When MgRhOsO6 (space group P42nm) is calculated with DFT (r2SCAN), the ΔH_f is -1.5 eV atom⁻¹.
We ran LAK on the lanthanum yttrium tin selenide LaYSnSe (space group R3m, #160) (remark: doubtful: it includes the strain energy of another functional's geometry) and found that its ΔH_f is -1.4 eV atom⁻¹.
When the barium palladium antimonide Ba5Pd2Sb (space group I4/mcm, #140) is calculated with DFT (r2SCAN), the ΔH_f is -0.7 eV atom⁻¹.
When MgCaAsBr (space group R-3m, #166) is calculated with r2SCAN+rVV10, the ΔH_f is -1.6 eV atom⁻¹.
In experiments on HgWO4 (C2/c), the formation enthalpy is -937 kJ/mol (298 K). When HgWO4 (space group C2/c) is calculated with DFT (r2SCAN), the ΔH_f is -1.7 eV atom⁻¹.
When Nb2TiSi5Ge (space group C2, #5) is calculated with DFT (PBEsol), the ΔH_f is -0.6 eV atom⁻¹.
When Rb2Ba2IrO6 (space group C2/m) is calculated with DFT (r2SCAN), the ΔH_f is -1.8 eV atom⁻¹.
We ran DFT (r2SCAN) on Nb3AuSn (space group P21/m) and found that its ΔH_f is -0.1 eV atom⁻¹.
When corundum-type Ta2Mg4O9 is calculated with r2SCAN+rVV10, the ΔH_f is -3.2 eV atom⁻¹.
When the hafnium zinc carbide Hf2ZnC (space group R-3m, #166) is calculated with r2SCAN+D3(BJ), the ΔH_f is -0.7 eV atom⁻¹.
When the Ba-Sr compound Ba2Sr (space group Cm, #8) is calculated with DFT (r2SCAN), the ΔH_f is -0.1 eV atom⁻¹.
When PdRb2AsP (space group P21/m, #11) is calculated with optB88-vdW (remark: doubtful: it includes the strain energy of another functional's geometry), the ΔH_f is -0.6 eV atom⁻¹.